Calculated properties

## LaNi₄Sn (space group Cmmm)
DFT-r2SCAN results
energy above hull: 31 meV/atom
cohesive energy: 4.63 eV/atom
states at Fermi level: 0.83 per eV per atom
unenhanced Sommerfeld coefficient: 11.70 mJ/(mol K²)
density: 8.60 g/cm³
formation energy with spin-orbit coupling: -0.328 eV/atom